trigonal Mg<sub>3</sub>Sb<sub>2</sub> (+1.5% [0001] uniaxial strain, lateral dimensions fixed) was studied in DFT (LDA), where its total energy per atom referenced to zero strain equals 1.416 meV/atom and its axial stress under uniaxial loading (tensile positive) equals 1.171 GPa.
Within DFT-PBEsol, orthorhombic NdNiAl<sub>2</sub> (Cmcm, no. 63) (+2% [001] uniaxial strain, lateral dimensions fixed) (remark: doubtful: the cells may be in different spin or electronic states, so their differences needn't come from the stated change) is found to have a total energy per atom referenced to zero strain of -5.773 meV/atom.
Within DFT-PBEsol, tetragonal PbTiO<sub>3</sub> (P4mm, no. 99) (applied [001]–[100] shear of +0.75%) is found to have a total energy per atom referenced to zero strain of 0.122 meV/atom and a shear stress of 0.410 GPa.
Within DFT-PBEsol, triclinic Cs<sub>2</sub>Bi<sub>2</sub>O<sub>5</sub> (P1, no. 1) (-0.75% [100] uniaxial strain) is found to have a total energy per atom referenced to zero strain of 0.284 meV/atom and an axial stress under uniaxial loading (tensile positive) of -0.418 GPa.
Within MACE-MPA-0 (machine-learned potential), BaZnTe₂O₇ (Ama2) (-3% biaxial strain in the (001) plane) is found to have a total energy per atom referenced to zero strain of 14.39 meV/atom and an average in-plane stress (tensile positive) of -5.407 GPa.
Within GFN1-xTB (tight binding), orthorhombic TiSi<sub>3</sub>C<sub>4</sub> (Amm2, no. 38) ((001) in-plane biaxial strain of -2%) is found to have a total energy per atom referenced to zero strain of 8.320 meV/atom and an average in-plane stress (tensile positive) of -5.959 GPa.
Ag4CuCl5 (R3m) (+2.4% biaxial strain in the (0001) plane) was studied in DFT-PBEsol, where its total energy per atom referenced to zero strain equals 1.507 meV/atom and its average in-plane stress (tensile positive) equals 0.499 GPa.
Within MACE-MPA-0 (machine-learned potential), monoclinic ScTaCoSi<sub>2</sub> (C2/m, no. 12) ((010) in-plane biaxial strain of +2%) is found to have a total energy per atom referenced to zero strain of 10.44 meV/atom and an average in-plane stress (tensile positive) of 5.510 GPa.
Within MACE-MPA-0 (machine-learned potential), orthorhombic V<sub>2</sub>CoGa (Immm, no. 71) (applied [001]–[010] shear of +2.25%) (remark: doubtful: it relaxed to a cell whose proportions differ from the given one's by over 8%) is found to have a total energy per atom referenced to zero strain of 1.783 meV/atom and a shear stress of 1.987 GPa.
CsCl-type KH (Pm-3m) (-1.2% biaxial strain in the (001) plane) was studied in DFT-PBEsol, where its total energy per atom referenced to zero strain equals 1.115 meV/atom and its average in-plane stress (tensile positive) equals -0.685 GPa.
Within DFT (r2SCAN), trigonal Al$_4$GaInP$_6$ (#156) (-1% biaxial strain in the (0001) plane) is found to have a total energy per atom referenced to zero strain of 2.573 meV/atom and an average in-plane stress (tensile positive) of -1.960 GPa.
Within MACE-MPA-0 (machine-learned potential), orthorhombic WInO<sub>4</sub> (Cmmm, no. 65) (+2% [010] uniaxial strain, lateral dimensions fixed) (remark: doubtful: it relaxed to a cell whose proportions differ from the given one's by over 8%) is found to have a total energy per atom referenced to zero strain of 3.826 meV/atom and an axial stress under uniaxial loading (tensile positive) of 4.553 GPa.
Within DFT-PBEsol, delafossite LaCuO2 (R-3m) (+3% biaxial strain in the (11-20) plane, other dimensions held) is found to have a total energy per atom referenced to zero strain of 24.51 meV/atom and an average in-plane stress (tensile positive) of 6.931 GPa.
Within DFT (LDA), trigonal MgPbSnTe<sub>3</sub> (P3m1, no. 156) (+1.5% [0001] uniaxial strain) is found to have a total energy per atom referenced to zero strain of 0.938 meV/atom and an axial stress under uniaxial loading (tensile positive) of 0.753 GPa.
Within GFN1-xTB (tight binding), rhombohedral WS<sub>2</sub> ((0001) in-plane biaxial strain of +4.5%, no out-of-plane cell relaxation) (remark: doubtful: it relaxed to a cell whose proportions differ from the given one's by over 8%) is found to have a total energy per atom referenced to zero strain of 48.67 meV/atom and an average in-plane stress (tensile positive) of 9.369 GPa.
Within PET-OMAD-S (machine-learned potential), Pt3Ag7 (C2/m) (+1.5% biaxial strain in the (001) plane) is found to have a total energy per atom referenced to zero strain of 3.890 meV/atom and an average in-plane stress (tensile positive) of 2.600 GPa.
MgCN2 (R-3m) (+1% uniaxial strain along [0001], other dimensions held) was studied in DFT-PBEsol, where its total energy per atom referenced to zero strain equals 1.136 meV/atom and its axial stress under uniaxial loading (tensile positive) equals 3.747 GPa.
hcp Au (P6<sub>3</sub>/mmc, no. 194) (+1% [11-20] uniaxial strain, lateral dimensions fixed) was studied in DFT (LDA) (remark: doubtful: the k-mesh, or the interpolation on it, may be too coarse), where its total energy per atom referenced to zero strain equals 1.254 meV/atom and its axial stress under uniaxial loading (tensile positive) equals 2.348 GPa.
Within PET-MAD-S 1.6 (machine-learned potential), orthorhombic Pt<sub>3</sub>Ag<sub>5</sub> (Cmmm, no. 65) (applied [100]–[010] shear of +6.75%) is found to have a total energy per atom referenced to zero strain of 14.05 meV/atom and a shear stress of 4.218 GPa.
rhombohedral Bi<sub>3</sub>SbSe<sub>2</sub>Te<sub>4</sub> (R3m, no. 160) (-0.75% [1-100] uniaxial strain) was studied in PET-OMat-S+D3(BJ) (machine-learned potential), where its total energy per atom referenced to zero strain equals 0.214 meV/atom and its axial stress under uniaxial loading (tensile positive) equals -0.284 GPa.
rhombohedral CdCN<sub>2</sub> (R-3m, no. 166) (-0.75% [11-20] uniaxial strain) was studied in r2SCAN+rVV10, where its total energy per atom referenced to zero strain equals 0.195 meV/atom and its axial stress under uniaxial loading (tensile positive) equals -0.640 GPa.
Within PET-OMat-S (machine-learned potential), monoclinic CoNiCu<sub>4</sub>Al<sub>4</sub> (Cm, no. 8) (-1% [001] uniaxial strain) is found to have a total energy per atom referenced to zero strain of 0.410 meV/atom and an axial stress under uniaxial loading (tensile positive) of -0.982 GPa.
Within DFT-PBEsol, Au2CdGeS4 (Pmn21) (+0.8% biaxial strain in the (100) plane) is found to have a total energy per atom referenced to zero strain of 0.411 meV/atom and an average in-plane stress (tensile positive) of 0.446 GPa.
trigonal CoBi<sub>2</sub>O<sub>6</sub> (P-31m, no. 162) (+2.4% [0001] uniaxial strain, lateral dimensions fixed) was studied in DFT-PBEsol, where its total energy per atom referenced to zero strain equals 1.028 meV/atom.
rhombohedral KMg<sub>4</sub>Sb<sub>3</sub> (R-3m, no. 166) ((0001) in-plane biaxial strain of +1%) was studied in MACE-MPA-0+D3(BJ) (machine-learned potential), where its total energy per atom referenced to zero strain equals 1.323 meV/atom and its average in-plane stress (tensile positive) equals 0.719 GPa.
A15 Cr3Rh (Pm-3n) (+3% shear strain between [110] and [001]) was studied in SevenNet-0 (machine-learned potential), where its total energy per atom referenced to zero strain equals 0.483 meV/atom and its shear stress equals 0.418 GPa.
Within r2SCAN+D3(BJ), orthorhombic InNbO<sub>4</sub> (Pnc2, no. 30) ((001) in-plane biaxial strain of -1.2%) is found to have a total energy per atom referenced to zero strain of 3.276 meV/atom and an average in-plane stress (tensile positive) of -3.622 GPa.
Within MACE-MPA-0 (machine-learned potential), InTe2 (P-3m1) (-1% biaxial strain in the (10-10) plane) (remark: doubtful: this method may have relaxed the cell to another structure than the given one) is found to have a total energy per atom referenced to zero strain of -8.054 meV/atom and an average in-plane stress (tensile positive) of -0.345 GPa.
tetragonal Cs<sub>2</sub>Sr<sub>2</sub>PAs (P4mm, no. 99) ((001) in-plane biaxial strain of -2.25%) was studied in rMS-RPBEl, where its total energy per atom referenced to zero strain equals 4.515 meV/atom and its average in-plane stress (tensile positive) equals -0.746 GPa.
CS2 (P42/mnm) (+2.25% biaxial strain in the (001) plane, other dimensions held) was studied in vdW-DF, where its total energy per atom referenced to zero strain equals 1.609 meV/atom and its average in-plane stress (tensile positive) equals 0.384 GPa.
K4Na2SbBi (P-6m2) (-1.2% uniaxial strain along [1-100]) was studied in DFT-PBEsol, where its total energy per atom referenced to zero strain equals 0.561 meV/atom and its axial stress under uniaxial loading (tensile positive) equals -0.347 GPa.
Within PET-OMat-S+D3(BJ) (machine-learned potential), trigonal Al<sub>5</sub>BN<sub>6</sub> (P31m, no. 157) (+3% [0001] uniaxial strain) is found to have a total energy per atom referenced to zero strain of 9.993 meV/atom and an axial stress under uniaxial loading (tensile positive) of 11.28 GPa.